DFT results

[r²SCAN+rVV10] α-GeTe: unit cell volume (hexagonal axes, 6 atoms) = 163.3 Å³
[MACE-MPA-0 (machine-learned potential)] Sc3Ga2AlN6 (space group Cm): unit cell volume = 306.7 Å³, number of formula units Z = 2
[r²SCAN] CaNiC (space group P42/mmc): unit cell volume (Z = 2) = 94.56 Å³
[r²SCAN] In3Al2P2N2As (space group Pm): unit cell volume = 389.7 Å³, number of atoms in the cell = 20
[GGA-PBEsol] Cu3Au-type Ni3Pt: unit cell volume (4 atoms) = 46.65 Å³
[GGA-PBE] half-Heusler MgCuSn: unit cell volume (Z = 4) = 244.2 Å³
[GGA-PBEsol] ZrTi3Pt4Pd8 (space group I4/mmm): unit cell volume = 475.7 Å³, number of formula units Z = 2
[r²SCAN] NaTbP2S6 (space group P-1): unit cell volume = 455.2 Å³, number of atoms in the cell = 20
[HSE] Mg2LaPt (space group Cmcm): unit cell volume = 375.8 Å³, number of formula units Z = 4, volume per atom = 23.49 Å³
[DFT-LDA] CeAu2Ga2 (space group I4/mmm): unit cell volume (Z = 2) = 193.3 Å³
[GGA-PBEsol] NbAuIn (space group P6_3/mmc): unit cell volume (6 atoms) = 110.1 Å³
[PET-OMat-S+D3(BJ) (machine-learned potential)] TlInCl6 (space group C2): unit cell volume (16 atoms) = 441.0 Å³, volume per atom = 27.56 Å³
[r²SCAN] LuAuOSe (space group Cmme): unit cell volume (Z = 4) = 290.7 Å³
[HSE] TiCuZnIn (space group Pmmm) (remark: doubtful: it relaxed to a cell whose proportions differ from the given one's by over 8%): unit cell volume = 65.02 Å³, number of formula units Z = 1, volume per atom = 16.25 Å³
[r²SCAN+U] V2O5 (space group F-43m): unit cell volume = 755.4 Å³, number of atoms in the cell = 56
[r²SCAN] Bi2NiGeO6 (space group R3): unit cell volume (hexagonal axes, Z = 3) = 359.1 Å³